Computed values

r2SCAN meta-GGA run on Mn0.75Ta0.25CoGe (Pnma), random alloy finished: average sphere-integrated spin moment magnitude per Mn atom = 3.65 μB, average sphere-integrated spin moment magnitude per Co atom = 0.92 μB, average sphere-integrated spin moment magnitude per Ge atom = 0.06 μB